{"compound": "trigonal indium tellurate", "space_group": "P321, trigonal", "method": "r2SCAN", "bulk modulus [GPa]": 165}
{"compound": "Sc3Ru2Pd", "space_group": "P4/mmm", "method": "r2SCAN", "electron phonon coupling lambda": 0.16, "three lowest branches share of lambda [%]": 23, "superconducting temperature [K]": 0.00, "superconducting temperature anisotropic [K]": 0.00, "Sommerfeld coefficient with phonon enhancement [mJ/(K² mol of formula units)]": 6.1, "states of both spins at Fermi level [per eV per atom]": 0.37}
{"compound": "triclinic Mn16Si15O45(CO3)", "space_group": "P1, triclinic", "system": "(-111) slab", "method": "r2SCAN+U", "surface energy [J/m2]": 0.87}
{"compound": "SrMnCl6", "space_group": "C2/c", "method": "r2SCAN+U+rVV10 shifted to the HSE06 gap", "refractive index at 589 nm (at 4° from c)": 2.44, "refractive index at 589 nm (nearly perpendicular to the bc plane)": 2.61, "refractive index at 589 nm (along b)": 3.03}